DFT results

[DFT-HSE06] Ca2TaSbO7 (space group C2/m): calculated minimum direct band gap = 3.00 eV
[DFT-r2SCAN] Hf2Ir5GaB2 (space group P4/mbm): EFG Vzz (Hf) = 12.2 ×10²¹ V/m², magnitude of CQ(Hf) = 995 MHz, highest ν_NQR(Hf) = 210 MHz, EFG Vzz (Ga) = 1.25 ×10²¹ V/m², asymmetry parameter of the electric field gradient at Ga = 0.00
[DFT-r2SCAN] C1b MnPtSb: average volume of manganese atoms by Bader partitioning = 12.9 Å³, average volume of platinum atoms by Bader partitioning = 23.9 Å³, average volume of antimony atoms by Bader partitioning = 23.1 Å³
[DFT-r2SCAN] tetragonal CrPd6Ta (space group P4/mmm): magnetization M = 0.00 Bohr magnetons per atom
[DFT-r2SCAN] monoclinic Ga3Pd7 (space group C2/m): elastic constant C44 = 64.7 GPa, elastic constant C55 = 48.9 GPa, elastic constant C66 = 64.9 GPa, elastic constant C15 = 10.1 GPa, elastic constant C25 = -1.2 GPa, elastic constant C35 = -5.4 GPa
[DFT-r2SCAN] orthorhombic CaCu4Sc2Si4 (space group Immm): optical dielectric constant (real part, 633 nm) = 9.3, imaginary permittivity ε″ at 633 nm = 18
[DFT-r2SCAN] orthorhombic La4NS3 (space group Cmmm) (remark: metallic, and in good metals electrons carry most of the heat): bulk-to-shear modulus ratio = 1.83, longitudinal sound velocity = 5.18 km/s, shear wave velocity = 2.91 km/s, average sound velocity = 3.24 km/s, Debye temperature TD = 336 K, minimal lattice thermal conductivity (k_min) = 0.74 W/(m K)
[DFT-r2SCAN] TiNbMoAl2 (space group P-1), -1% uniaxial strain along [001]: density of states within about 0.2 eV of the Fermi energy = 0.691 states/eV per atom, energy difference ΔE with respect to the unstrained lattice = 0.766 meV atom⁻¹, applied uniaxial stress (σ > 0 for tension) = -1.574 GPa
[DFT-HSE06] MgNb2Ir3Sb3 (space group Cc): calculated minimum direct band gap = 1.26 eV, calculated band gap including spin-orbit coupling = 1.15 eV, calculated SOC-corrected minimum direct gap = 1.25 eV
[DFT-HSE06] orthorhombic BrCl3PdTl2 (space group Amm2), Se_Br center, 1 out of 4 (remark: doubtful: it includes the strain energy of another functional's geometry): substitution energy E_sub = 1.81 eV
[r2SCAN+rVV10] rhombohedral BiSb3 (space group R-3m): mean net atomic charge of Bi from Bader analysis = 0.22 e, mean net atomic charge of Sb from Bader analysis = -0.07 e
[rSCAN] orthorhombic CCr2Mo (space group Cmcm), [100] axis strained uniaxially by +1.5%: density of states within about 0.2 eV of the Fermi energy = 0.714 states/eV per atom
[r2SCAN+rVV10] rhombohedral KLaS2 (space group R-3m), temp. 300 K: κ-weighted median phonon group velocity for transport along the least conductive direction = 1.6 km/s, median lifetime of heat-carrying phonons along the direction of lowest thermal conductivity = 23 ps
[DFT-r2SCAN] orthorhombic La2Rh3Si5 (space group Ibam): maximum phonon energy = 46 meV
[r2SCAN+rVV10 with HSE06 band edges] Pm-3m YMg(111) on P-3m1 SrMg2N2(0001) (remark: this method failed a lab check: a barrier's change between two metals on one substrate): n-type Schottky barrier height = 1.04 eV, p-type Schottky barrier height = 1.91 eV
[SevenNet-0 (machine-learned potential)] rhombohedral GaNiRu2Sc4 (space group R-3m): formation energy = -0.61 eV atom⁻¹
[HSE06 + spin-orbit coupling] tetragonal inverse spinel GeO4Zn2, CB electrons: S at carrier concentration 1e+18 cm⁻³ and T = 300 K = -329 μV/K, S at carrier concentration 1e+19 cm⁻³ and T = 300 K = -148 μV/K, S at carrier concentration 1e+20 cm⁻³ and T = 300 K = -40 μV/K
[DFT-HSE06] hexagonal AsBO3Sr3 (space group P63/mmc): calculated minimum direct band gap = 2.96 eV
[DFT-PBEsol] monoclinic As4Mg2Pb3Sn (space group Pm): mass density = 7.145 g/cc, ⟨dNN⟩ = 2.785 Å, a-axis lattice constant = 7.085 Å, lattice parameter b = 4.099 Å, unit cell dimension c = 9.036 Å, ∠(a, c) of the conventional cell = 105.4 deg
[DFT-r2SCAN] rhombohedral CaIn2O6Zr (space group R3): most intense Raman peak = 264 1/cm, percentage of the total Raman spectral area in the strongest line = 15, scattering efficiency of the strongest Raman line = 49 ×10⁻⁹ per cm per sr, total Raman efficiency S_tot = 320 ×10⁻⁹ per cm per sr, directionally averaged high-frequency permittivity = 4.15
[DFT-HSE06] tetragonal KLiSe (space group P4/nmm): calculated minimum direct band gap = 3.56 eV
[r2SCAN+rVV10 with HSE06 band edges] monoclinic AlCl6I (space group P21), Se_Cl center, 2a (0.31, 0.71, 0.47) (remark: further charges may be stable): zero-phonon transition energy for electron capture by the q = 0 defect = 1.33 eV, relaxation energy for electron capture in charge state 0 = 0.76 eV, mean phonon energy Eph for capture of an electron by the 0 charge state = 29 meV, lower-bound Huang-Rhys factor for capture of an electron by the defect with charge 0 = 25.9, classical barrier for electron capture by multiphonon emission at a center of charge 0 = 0.11 eV, free-to-bound emission peak (radiative electron capture, initial q = 0) = 0.57 eV
[DFT-r2SCAN] Pd4Cu5 (space group Immm): formation energy = -0.09 eV atom⁻¹
[DFT-HSE06] Ba3Ca2Si2N6 (space group C2/c): formation energy = -1.06 eV atom⁻¹
[DFT-r2SCAN] monoclinic S3Ta (space group P21/m): minimum plasma energy over polarizations = 1.36 eV, intermediate principal plasma energy normalized to the largest = 0.41, solar-weighted absorptance of a planar surface = 55 %, daylight transmittance at a film thickness of 10 nm = 59 %, localised surface plasmon Q factor (−ε1/ε2) for 633 nm light = 0.00, reflectance at 633 nm = 44 %
[r2SCAN+U] trigonal NiO9Rh2Sr3 (space group P-3m1): formation energy = -1.91 eV atom⁻¹
[DFT-r2SCAN] Rb2MnH5 (space group P4/mmm): per-axis rms displacement of Rb atoms from equilibrium at 0 K = 0.057 Å, per-axis rms displacement of Mn atoms from equilibrium at 0 K = 0.052 Å, per-axis rms displacement of H atoms from equilibrium at 0 K = 0.155 Å
[MS-PBEl] monoclinic Cd3Cl3Sb (space group Pm): conduction-band effective mass = 0.21 m_0
[DFT-r2SCAN] orthorhombic BaIn2 (space group Imma): cell volume per atom = 32.6 Å³/atom
[DFT-r2SCAN] InPS4 (space group I-4), self-trapped electron: polaron self-trapping energy = 0.51 eV, Ec − Et = 1.34 eV, lattice distortion energy = 0.83 eV, barrier height for site-to-site hopping = 0.35 eV
[DFT-r2SCAN] cubic ordered Ga0.875Al0.125As (space group F-43m): per-atom electron population of the occupied As(4p) states = 3.7, band center ε_4p − E_VBM of occupied As states = -2.98 eV
[DFT-r2SCAN] tetragonal B4C3Ni4Y3 (space group I4/mmm): ωp = 3.2 eV, RMS Fermi speed = 0.37 ×10⁶ m/s, Allen–Dynes logarithmically averaged phonon energy = 31 meV, λ-weighted rms phonon frequency √⟨ω²⟩ = 44 meV, product λ⟨ω²⟩ of electron-phonon coupling strength and mean-square phonon energy = 630 meV², λ-weighted median phonon energy = 26 meV